Simulation summary

Calculations on Sr2PtI (space group P21/m) with r2SCAN+rVV10 yield a conventional cell volume (Z = 2) of 257.1 Å³.
With r²SCAN, we obtain for monoclinic Ga4Ba5 (space group C2/m) a conventional cell volume (Z = 2) of 633.2 Å³.